Formula	Space group	Theory	Result
C12H8F6O3	P-1	r2SCAN+rVV10	mean Bader basin volume (C) 8.0 Å³; mean Bader basin volume (H) 5.4 Å³; mean Bader basin volume (O) 14.0 Å³; mean Bader basin volume (F) 15.0 Å³
MnTcCl6	C2	r2SCAN+U+rVV10	mean Bader basin volume (Mn) 11.0 Å³; mean Bader basin volume (Tc) 12.3 Å³; mean Bader basin volume (Cl) 28.2 Å³
RbSn3As3	Pnma	r2SCAN+rVV10	mean Bader basin volume (Rb) 28.8 Å³; mean Bader basin volume (Sn) 27.1 Å³; mean Bader basin volume (As) 33.2 Å³
ZrTiS6	Pm	r2SCAN+rVV10	mean Bader basin volume (Zr) 11.8 Å³; mean Bader basin volume (Ti) 9.1 Å³; mean Bader basin volume (S) 22.9 Å³